Simulation summary

Crystal & Space group & Theory & Result \\
\hline
CrMoB8 & C2/m & DFT (LDA) & conventional cell volume 154.0 Å³; number of formula units Z 2 \\
TiIrCoAl & F-43m & MACE-MPA-0 (machine-learned potential) & conventional cell volume 218.7 Å³; number of formula units Z 4 \\
VSe2O6 & P4cc & r²SCAN+U+rVV10 & conventional cell volume (Z = 8) 964.8 Å³ \\
infinite-layer SrCuO2 & - & DFT-r2SCAN & conventional cell volume (4 atoms) 52.64 Å³ \\
HfZr2N3 & P-6m2 & DFT-PBEsol & conventional cell volume 140.0 Å³; number of formula units Z 2 \\
HfTiO4 & R-3m & MACE-MPA-0 (machine-learned potential) & conventional cell volume (hexagonal axes) 182.4 Å³; number of atoms in the cell 18 \\
NiRh4ZnIn2 & P4/mmm & DFT-r2SCAN & conventional cell volume 117.8 Å³; number of atoms in the cell 8 \\
Ag4ZnS3 & P1 & r²SCAN+rVV10 & conventional cell volume 1566 Å³; number of atoms in the cell 80 \\
Fe3Pt4Cu & P4/mmm & EAM (force field) & conventional cell volume 102.7 Å³; number of atoms in the cell 8 \\
MgCd2ZnO4 & R3m & CHGNet 0.3.0 (machine-learned potential) & conventional cell volume (hexagonal axes) 352.4 Å³; number of atoms in the cell 24 \\
Li3CrO2F2 & R-3m & r²SCAN+U & conventional cell volume (hexagonal axes, Z = 3) 201.6 Å³ \\
Rb4O8ICl3 & Imm2 & MACE-MPA-0 (machine-learned potential) & conventional cell volume 714.8 Å³; number of atoms in the cell 32 \\